Computed values

orthorhombic NbTe5 (Cmcm, orthorhombic) by vdW-DF-cx → density ρ 6.75 g/cm³, E_compound − E_competing phases 65 meV/atom, DOS at E_F 0.55 per eV per atom
L12 Pd3Sn, +1.5% (111) biaxial strain by hybrid DFT (HSE06) → calculated energy gap 0.00 eV
tetragonal Fe2SiGe (P4/mmm, tetragonal) by RPA@r2SCAN → ΔE_mix vs. Pm-3m FeSi and Pm-3m FeGe 22.48 meV/atom
Ni2PdO4 (Cmmm) by r2SCAN+U (remark: without LO-TO splitting) → highest phonon wavenumber at q = 0 (without LO–TO splitting) 608 cm⁻¹
trigonal B2Al4P5As (P3m1, trigonal), +1.5% (0001) biaxial strain by hybrid DFT (HSE06) → lowest ω_opt(Γ) (< 0 if imaginary) 63.20 cm⁻¹
monoclinic Sr2CaMgSe4 (P2/m, monoclinic), conduction-band electrons by HSE06 + SOC → peak τ-scaled power factor σS²/τ at room temperature under the constraint abs(S) ≥ 100 μV K⁻¹ 8.8 ×10¹⁰ W/(m K² s)
orthorhombic YIrGe (Pnma, orthorhombic) by Meep, on r2SCAN → image contrast of the mask's dense lines 96.7 %, two-pitch best-focus delta of the mask 5.9 nm
Mg4RhPt3 (P4/mmm) by DFT (r2SCAN) → heat of formation -0.80 eV/atom
PbHSeBr (P63mc) by DFT-PBEsol → V/N 27.0 Å³ per atom
monoclinic Na2Sc2TiSe6 (C2/m, monoclinic) by DFT (r2SCAN) → VB1–VB2 splitting 0.00 eV
trigonal Ti6Y2N (P-3m1, trigonal) by DFT-PBEsol → lowest ω_opt(Γ) (< 0 if imaginary) 106.6 cm⁻¹
ZrW2(100) (Fd-3m)/NbP(001) (I41md) junction by r2SCAN+rVV10 → shortest interfacial contact distance 2.48 Å
Ca2SnO4 (Pbam), H substituting for O (5-fold site), 1 in 32 by SevenNet-0+D3(BJ) (machine-learned potential) → substitution energy E_sub 4.34 eV
Ruddlesden–Popper BaLa2In2O7 by DFT (r2SCAN) → rigidity modulus 56.2 GPa, E 148 GPa, transverse contraction ratio 0.32, density ρ 6.85 g/cm³, bulk modulus (K) 135 GPa, A^U 0.07
Cu3AsSe2S2 (C2), at 300 K by DFT (r2SCAN) → phonon thermal conductivity 3.6 W m-1 K-1, κ_L (isotopically pure) 3.6 W m-1 K-1, lattice contribution to the thermal conductivity with 100 nm grains 1.9 W m-1 K-1, thermal diffusivity α (lattice only) 1.8 mm²/s, C_V 1.97 MJ/(m³ K), heat-capacity-weighted anharmonic linewidth (% of frequency) 3.3
rock-salt rubidium bromide by r2SCANh → optical permittivity ε_opt 2.38 [measured: electronic permittivity = 2.34 (298 K)]
trigonal Ga2SeS (P-3m1, trigonal) by r2SCAN+rVV10 → compression modulus 34 GPa
hexagonal BaGePoO6 (P-6c2, hexagonal) by DFT (r2SCAN) → n-type DOS effective mass 0.62 m0, effective density of states in the conduction band at room temperature 1.2e+19 cm⁻³, energy separation to the next conduction band 0.27 eV, m_h* 2.4 m0, density of states effective mass of holes 3.9 m0, valence band effective density of states N_v at room temperature 1.9e+20 cm⁻³
Ag(111) (Fm-3m)/Al2O3(01-12) (R-3c) junction by r2SCAN+rVV10 → shortest interfacial contact distance 2.38 Å, interface dipole 0.50 eV
rhombohedral CoIr3Sb4Te4 (R3, rhombohedral) by SCAN (remark: doubtful: it includes the strain energy of another functional's geometry) → ΔE_mix vs. P213 IrSbTe and P213 CoSbTe 5.709 meV/atom
orthorhombic ZrCoGe (Pnma, orthorhombic) by DFT (r2SCAN) → heat of formation -0.68 eV/atom
tetragonal Cs2MgSnS4 (I-4, tetragonal) by r2SCAN + SOC → valence-band spin splitting 15 meV, conduction-band spin splitting Δ_c 0.00 meV
monoclinic RbSc(CO3)2 (C2/c, monoclinic) by DFT (r2SCAN) → calculated energy gap 4.27 eV
huntite-type holmium aluminum borate, fluorine replacing oxygen, 9e site (0.85, 0, 0.5) by r2SCAN with HSE06 band edges → ZPL position for hole capture by a center of charge 0 5.72 eV, lattice reorganization energy λ (h⁺ capture, initial q = 0) 2.76 eV, mean phonon energy E_ph for capture of a hole by the 0 charge state 80 meV, S (Huang–Rhys, lower bound) for h⁺ capture at q = 0 34.3, classical nonradiative hole-trapping barrier (defect charge 0 before capture) 0.80 eV, peak emission energy E_em for hole capture at charge 0 (if radiative) 2.97 eV